First-principles data

Compound; Space group; Method; Remark; Result
CdHg2ZnTe4; Pmm2, #25; PBEsol; -; cell volume V (8 atoms) 262.8 Å³
TiSiC2; P-4m2, #115; r²SCAN; -; "cell volume V 47.00 Å³; number of atoms in the cell 4; volume per atom 11.75 Å³"
VAlSb; P3112, #151; LDA; -; "cell volume V 145.2 Å³; number of atoms in the cell 9; volume per atom 16.13 Å³"
ScAuGe; P63mc, #186; r²SCAN; -; "cell volume V (6 atoms) 112.0 Å³; volume per atom 18.67 Å³"
Ba2HgWO6; C2/m, #12; r²SCAN; -; cell volume V (Z = 2) 301.8 Å³
RbZnAuS2; Cmme, #67; r²SCAN; -; "cell volume V 504.6 Å³; number of formula units Z 4; volume per atom 25.23 Å³"
cubic strontium titanium oxide; Pm-3m, #221; PBEsol; -; cell volume V (Z = 1) 58.91 Å³
Cu3VSe2Te2; I-4m2, #119; r²SCAN; -; "cell volume V 758.1 Å³; number of atoms in the cell 32; volume per atom 23.69 Å³"
Sr2SCl2; P-3m1, #164; rVV10; doubtful: it relaxed to a cell whose proportions differ from the given one's by over 8%; "cell volume V 142.9 Å³; number of formula units Z 1"
CsNaZn2Sb2; P-3m1, #164; SevenNet-l3i5 (machine-learned potential); -; cell volume V (6 atoms) 188.1 Å³
KVS2; R-3m; r²SCAN; -; "cell volume V (hexagonal axes, 12 atoms) 249.6 Å³; volume per atom 20.80 Å³"
Y3Ru2In; P4/mmm, #123; PET-OMat-S (machine-learned potential); -; "cell volume V 133.1 Å³; number of formula units Z 1"
AuVO4; C2/c; r²SCAN; -; "cell volume V 299.0 Å³; number of atoms in the cell 24; volume per atom 12.46 Å³"
niobium indium carbide MAX phase; P63/mmc, #194; TPSS; -; "cell volume V 127.4 Å³; number of formula units Z 2; volume per atom 15.93 Å³"
PdAu6Sn; Amm2; r²SCAN; -; "cell volume V 283.8 Å³; number of formula units Z 2"
PtCu3Al; Imm2, #44; SevenNet-l3i5 (machine-learned potential); -; "cell volume V 130.8 Å³; number of formula units Z 2; volume per atom 13.08 Å³"